crystal, space group, method, result
intermetallic CaMgAg2, "C2/m, no. 12", PET-OMat-S (machine-learned potential), conventional cell volume 186.2 Å³; number of atoms in the cell 8
vanadium molybdenum oxide VMoO5, "Pnma, no. 62", r2SCAN+U, cell volume (28 atoms) 411.9 Å³
potassium rhodium phosphide KRh2P2, "I4/mmm, no. 139", r²SCAN, unit cell volume (Z = 2) 199.9 Å³
ScSbS3, "P2_1/m, no. 11", r²SCAN, cell volume V (10 atoms) 241.6 Å³